First-principles data

## CuPdMg in Ama2, no. 40
r2SCAN results
volume of the unit cell (156 atoms): 2231 Å³